Ca3Ag2Al7 (R-3m) was studied in DFT-r2SCAN, where its energy above hull equals 0.0 meV/atom, its cohesive energy equals 3.43 eV/atom, its states at Fermi level equals 0.38 per eV per atom, its unenhanced Sommerfeld coefficient equals 10.8 mJ/(mol K²) and its density equals 3.60 g/cm³.
Zr5PdZn4 (P4/mmm) was studied in DFT-r2SCAN, where its energy above hull equals 27 meV/atom, its cohesive energy equals 4.21 eV/atom, its states at Fermi level equals 0.43 per eV per atom, its unenhanced Sommerfeld coefficient equals 10.2 mJ/(mol K²) and its density equals 7.43 g/cm³.
Within r²SCAN+rVV10, Sr2Ag3InBi4 (P-4m2) is found to have an energy above hull of 124 meV/atom, a cohesive energy of 2.96 eV/atom, a states at Fermi level of 0.22 per eV per atom, an unenhanced Sommerfeld coefficient of 5.3 mJ/(mol K²), a density of 8.19 g/cm³ and a formation energy with spin-orbit coupling of -0.315 eV/atom.
BaSrRu2O6 (I-42m) was studied in PBEsol+DMFT, where its electronic heat capacity coefficient γ equals 71.54 mJ/(mol K²).
Within DFT-r2SCAN, ScPd6Au5 (Immm) is found to have an energy above hull of 0.0 meV/atom, a cohesive energy of 4.20 eV/atom, a states at Fermi level of 0.27 per eV per atom, an unenhanced Sommerfeld coefficient of 7.7 mJ/(mol K²), a density of 14.22 g/cm³ and a formation energy with spin-orbit coupling of -0.394 eV/atom.
TiCo4Al3 (I4/mmm) (at 12 GPa) was studied in PBEsol+DMFT, where its electronic heat capacity coefficient γ equals 23.008 mJ/(mol K²).
VPtGa (F-43m) was studied in PET-OMAD-S (machine-learned potential), where its lowest optical phonon at the zone centre (negative if imaginary) equals 212.6 cm⁻¹, its mean linear thermal expansion coefficient at 300 K equals 8.261 10⁻⁶/K, its mean Grüneisen parameter at 300 K equals 1.793, its heat capacity at constant pressure at 300 K equals 70.41 J/(mol K) and its entropy at 298.15 K equals 93.24 J/(mol K).
Within PET-OMAD-S (machine-learned potential), Cu3PSe4 (P-43m) is found to have a lowest optical phonon at the zone centre (negative if imaginary) of 57.26 cm⁻¹, a mean linear thermal expansion coefficient at 300 K of 8.184 10⁻⁶/K, a mean Grüneisen parameter at 300 K of 0.923, a heat capacity at constant pressure at 300 K of 188.64 J/(mol K) and an entropy at 298.15 K of 285.76 J/(mol K).